First-principles data

Formula & Symmetry & Theory & Result \\
\hline
GeMn3 & P6_3/mmc & r²SCAN & total spin moment 7.28 μB/formula unit \\
Cr2Li4O10Si3 & C2/c & r²SCAN+U & magnetic moment per formula unit 0.00 μB \\
BaLa2O5Zn & I4/mcm & GGA-PBEsol & total spin moment 0.00 μB/formula unit \\
MnIrO4 & I41md & r²SCAN+rVV10 & total magnetic moment 0.00 μB/formula unit \\
Bi3La4Te & I4/mmm & r²SCAN+rVV10 & magnetic moment 0.00 μB per formula unit \\
FeSi2O5(OH) & P-1 & r²SCAN+U & magnetic moment 0.00 μB/formula unit \\
TaTe & P63/m & optB86b-vdW & magnetic moment 0.00 μB per formula unit \\
AuC2SnTi4 & P-6m2 & r²SCAN & total magnetic moment 0.00 μB/formula unit \\
Hg3Ga2S2Br4 & C2/m & r²SCAN+rVV10 & magnetic moment per formula unit 0.00 μB \\
K2Li2Mg3H10 & I4/mmm & GGA-PBEsol & total magnetic moment 0.00 μB per formula unit \\
CoMg2Ni3 & R-3m & r²SCAN & total spin moment per formula unit 2.80 μB \\
Ba3Fe2O9Sn & P-3m1 & r²SCAN+U & magnetic moment 8.08 μB per formula unit \\